r²SCAN gives Ge2 Nb1 (#63) a total magnetic moment of 0.00 μB/formula unit.